{"formula": "Ba2 O6 W1 Zn1", "sg": "P-3m1, no. 164", "xc": "r2SCAN+U, scaled to measurement", "photoluminescence (PL) emission energy of divalent manganese from r2SCAN with a Hubbard U correction [eV]": 1.51}